SOGGA gives Fe3As in Pm-3m, cubic an elastic constant C12 of 72.22 GPa, an elastic constant C44 of 40.68 GPa, a largest spin moment on one atom of 2.049 μB, a Poisson's ratio (Hill average) of 0.399, a longitudinal speed of sound in a polycrystal of 3.297 km/s and a transverse speed of sound in a polycrystal of 1.351 km/s.